Calculated properties

* tetragonal Sr2NiTeO6 (space group I4/m): HSE06 (remark: not the ground state) magnetic moment 2.0 μB per formula unit